r²SCAN predicts that SrCa$_{3}$Ag (Cm, monoclinic) has a B$_{0}$ of 20 GPa.